{"compound": "Al2O3–crystalline Au interface", "method": "DFT (r2SCAN)", "remark": "a learned potential made the glass; this method failed its lab check", "metal gate effective work function [eV]": 5.312}
{"compound": "HfO2–crystalline Nb3Pd interface", "method": "DFT (r2SCAN)", "remark": "a learned potential made the glass; this method failed its lab check", "metal gate effective work function [eV]": 4.012}
{"compound": "HfO2–W3Ta interface", "method": "DFT (r2SCAN)", "remark": "a learned potential made the glass; this method failed a lab check: effective work function on HfO₂", "metal gate effective work function [eV]": 3.810}
{"compound": "ZrO2–Ti3W interface", "method": "DFT (r2SCAN)", "remark": "a learned potential made the glass; this method failed a lab check: effective work function on HfO₂", "metal gate effective work function [eV]": 3.778}
{"compound": "Zr3Bi on amorphous HfO2", "method": "DFT (r2SCAN)", "remark": "a learned potential made the glass; this method failed a lab check: effective work function on HfO₂", "metal gate effective work function [eV]": 3.56}
{"compound": "Sr on amorphous SiO2", "method": "DFT (r2SCAN)", "remark": "a learned potential made the glass", "metal gate effective work function [eV]": 2.78, "work function Φ of the detached electrode [eV]": 2.56}
{"compound": "Al2O3–crystalline W3Zr interface, with 2 interfacial O atoms per nm²", "method": "DFT (r2SCAN)", "remark": "a learned potential made the glass; this method failed its lab check", "metal gate effective work function [eV]": 4.049}
{"compound": "ZrO2–Nb3Zn interface", "method": "DFT (r2SCAN)", "remark": "a learned potential made the glass; this method failed a lab check: effective work function on HfO₂", "metal gate effective work function [eV]": 3.857}